1. TiMoSn4 (space group I4/mcm): r²SCAN mean atoms-in-molecules (AIM) charge on Ti 1.21 e, mean atoms-in-molecules (AIM) charge on Mo -0.15 e, mean atoms-in-molecules (AIM) charge on Sn -0.26 e
2. orthorhombic Al3CuMg (space group Pnma): r²SCAN mean atoms-in-molecules (AIM) charge on Mg 1.51 e, mean atoms-in-molecules (AIM) charge on Cu -3.17 e, mean atoms-in-molecules (AIM) charge on Al 0.55 e
3. monoclinic RhNb8Ti2 (space group C2/m): r²SCAN mean atoms-in-molecules (AIM) charge on Ti 0.90 e, mean atoms-in-molecules (AIM) charge on Nb -0.02 e, mean atoms-in-molecules (AIM) charge on Rh -1.66 e
4. TaVW (space group Imma): r²SCAN mean atoms-in-molecules (AIM) charge on Ta 0.78 e, mean atoms-in-molecules (AIM) charge on V 0.47 e, mean atoms-in-molecules (AIM) charge on W -1.25 e
5. orthorhombic PdKCsBr4 (space group Pmmm): r²SCAN+rVV10 mean atoms-in-molecules (AIM) charge on Cs 0.84 e, mean atoms-in-molecules (AIM) charge on K 0.85 e, mean atoms-in-molecules (AIM) charge on Pd 0.45 e, mean atoms-in-molecules (AIM) charge on Br -0.54 e
6. orthorhombic CrPdO4 (space group Cmcm): r²SCAN mean atoms-in-molecules (AIM) charge on Pd 1.28 e, mean atoms-in-molecules (AIM) charge on Cr 2.16 e, mean atoms-in-molecules (AIM) charge on O -0.86 e
7. orthorhombic MnCsPO3F3 (space group C2221): r²SCAN+U mean atoms-in-molecules (AIM) charge on Cs 0.93 e, mean atoms-in-molecules (AIM) charge on Mn 2.01 e, mean atoms-in-molecules (AIM) charge on P 3.90 e, mean atoms-in-molecules (AIM) charge on O -1.51 e, mean atoms-in-molecules (AIM) charge on F -0.77 e
8. Ti3PdPtIn3 (space group P-6): r²SCAN mean atoms-in-molecules (AIM) charge on Ti 1.32 e, mean atoms-in-molecules (AIM) charge on Pd -1.36 e, mean atoms-in-molecules (AIM) charge on Pt -1.71 e, mean atoms-in-molecules (AIM) charge on In -0.30 e
9. C6H4CdN2O4S3 (space group P212121): r²SCAN+rVV10 mean atoms-in-molecules (AIM) charge on Cd 1.41 e, mean atoms-in-molecules (AIM) charge on C 0.63 e, mean atoms-in-molecules (AIM) charge on O -1.25 e, mean atoms-in-molecules (AIM) charge on N -0.73 e, mean atoms-in-molecules (AIM) charge on H 0.12 e, mean atoms-in-molecules (AIM) charge on S 0.27 e
10. Cr2TeO6 (space group P42/mnm): r²SCAN+U mean atoms-in-molecules (AIM) charge on Cr 1.94 e, mean atoms-in-molecules (AIM) charge on Te 3.46 e, mean atoms-in-molecules (AIM) charge on O -1.22 e
11. orthorhombic Co10ZrSc (space group Pmmm): r²SCAN mean atoms-in-molecules (AIM) charge on Sc 1.60 e, mean atoms-in-molecules (AIM) charge on Zr 1.67 e, mean atoms-in-molecules (AIM) charge on Co -0.33 e
12. K3SmDy2S6 (space group C2/m): r²SCAN+rVV10 mean atoms-in-molecules (AIM) charge on K 0.80 e, mean atoms-in-molecules (AIM) charge on Sm 1.95 e, mean atoms-in-molecules (AIM) charge on Dy 1.97 e, mean atoms-in-molecules (AIM) charge on S -1.38 e
13. monoclinic Cs2Si2S5 (space group C2/c): r²SCAN+rVV10 mean atoms-in-molecules (AIM) charge on Cs 0.84 e, mean atoms-in-molecules (AIM) charge on Si 2.69 e, mean atoms-in-molecules (AIM) charge on S -1.41 e
14. cubic SnAuRh2 (space group Fm-3m): r²SCAN mean atoms-in-molecules (AIM) charge on Rh -0.28 e, mean atoms-in-molecules (AIM) charge on Au -0.30 e, mean atoms-in-molecules (AIM) charge on Sn 0.86 e
15. orthorhombic GaPdPt2 (space group Fmmm): r²SCAN mean atoms-in-molecules (AIM) charge on Pt -0.42 e, mean atoms-in-molecules (AIM) charge on Pd -0.08 e, mean atoms-in-molecules (AIM) charge on Ga 0.92 e
16. tetragonal WTi2Sc (space group P4/mmm): r²SCAN mean atoms-in-molecules (AIM) charge on Sc 1.05 e, mean atoms-in-molecules (AIM) charge on Ti 0.46 e, mean atoms-in-molecules (AIM) charge on W -1.97 e
17. orthorhombic Rh4NiFe (space group Pmmm): r²SCAN mean atoms-in-molecules (AIM) charge on Fe 0.64 e, mean atoms-in-molecules (AIM) charge on Ni 0.19 e, mean atoms-in-molecules (AIM) charge on Rh -0.21 e
18. hexagonal Al2In3Zr3 (space group P-62m): r²SCAN mean atoms-in-molecules (AIM) charge on Zr 1.02 e, mean atoms-in-molecules (AIM) charge on In -0.54 e, mean atoms-in-molecules (AIM) charge on Al -0.71 e
19. Fe6AlSi (space group Cmmm): r²SCAN mean atoms-in-molecules (AIM) charge on Fe -0.18 e, mean atoms-in-molecules (AIM) charge on Al 1.45 e, mean atoms-in-molecules (AIM) charge on Si -0.37 e
20. CsNaHfSe3 (space group Cmcm): r²SCAN+rVV10 mean atoms-in-molecules (AIM) charge on Cs 0.82 e, mean atoms-in-molecules (AIM) charge on Na 0.85 e, mean atoms-in-molecules (AIM) charge on Hf 2.04 e, mean atoms-in-molecules (AIM) charge on Se -1.23 e
21. monoclinic Cd3CuCl8 (space group C2/m): r²SCAN+U+rVV10 mean atoms-in-molecules (AIM) charge on Cu 1.05 e, mean atoms-in-molecules (AIM) charge on Cd 1.21 e, mean atoms-in-molecules (AIM) charge on Cl -0.59 e
22. orthorhombic Fe2Ge (space group Pnma): r²SCAN mean atoms-in-molecules (AIM) charge on Fe 0.17 e, mean atoms-in-molecules (AIM) charge on Ge -0.34 e
23. monoclinic CoAsP (space group P21/c): r²SCAN mean atoms-in-molecules (AIM) charge on Co 0.16 e, mean atoms-in-molecules (AIM) charge on As 0.02 e, mean atoms-in-molecules (AIM) charge on P -0.18 e
24. tetragonal ZnIr5Ti2B2 (space group P4/mbm): r²SCAN mean atoms-in-molecules (AIM) charge on Ti 1.60 e, mean atoms-in-molecules (AIM) charge on Ir -0.80 e, mean atoms-in-molecules (AIM) charge on Zn 0.50 e, mean atoms-in-molecules (AIM) charge on B 0.15 e
25. cubic Pd6BiO8 (space group Fm-3m): r²SCAN mean atoms-in-molecules (AIM) charge on Bi 2.11 e, mean atoms-in-molecules (AIM) charge on Pd 0.94 e, mean atoms-in-molecules (AIM) charge on O -0.97 e
26. tetragonal In2AgHf (space group P4/mmm): r²SCAN mean atoms-in-molecules (AIM) charge on Hf 0.79 e, mean atoms-in-molecules (AIM) charge on Ag -0.29 e, mean atoms-in-molecules (AIM) charge on In -0.25 e
27. monoclinic Ir4Fe3W2 (space group C2/m): r²SCAN mean atoms-in-molecules (AIM) charge on W 0.98 e, mean atoms-in-molecules (AIM) charge on Fe 0.48 e, mean atoms-in-molecules (AIM) charge on Ir -0.85 e
28. inverse spinel Mn2NiO4 (space group Imma): r²SCAN+U mean atoms-in-molecules (AIM) charge on Ni 1.31 e, mean atoms-in-molecules (AIM) charge on Mn 1.76 e, mean atoms-in-molecules (AIM) charge on O -1.21 e
29. triclinic Bi9Ba11O30 (space group P-1): r²SCAN mean atoms-in-molecules (AIM) charge on Ba 1.60 e, mean atoms-in-molecules (AIM) charge on Bi 2.30 e, mean atoms-in-molecules (AIM) charge on O -1.27 e
30. orthorhombic ordered Hf1.5Zr0.5Co (space group Pmc21): r²SCAN mean atoms-in-molecules (AIM) charge on Hf 1.09 e, mean atoms-in-molecules (AIM) charge on Zr 1.21 e, mean atoms-in-molecules (AIM) charge on Co -2.24 e
31. tetragonal Al2GaZn9 (space group P4/mmm): r²SCAN mean atoms-in-molecules (AIM) charge on Zn -0.15 e, mean atoms-in-molecules (AIM) charge on Ga -0.12 e, mean atoms-in-molecules (AIM) charge on Al 0.73 e
32. cubic AlCoFeZr (space group F-43m): r²SCAN mean atoms-in-molecules (AIM) charge on Zr 1.33 e, mean atoms-in-molecules (AIM) charge on Fe -1.13 e, mean atoms-in-molecules (AIM) charge on Co -1.30 e, mean atoms-in-molecules (AIM) charge on Al 1.11 e